1. InGa2AlAs4 (space group Pmm2, No. 25): DFT (LDA) computed smallest direct gap 0.212 eV